1. ordered Ba₀.₈Sr₀.₂SnO₃ (R3̄m, rhombohedral), 119Sn Mössbauer spectrum: r2SCAN mean isomer shift δ with respect to CaSnO₃ or SnO₂ 0.00 mm/s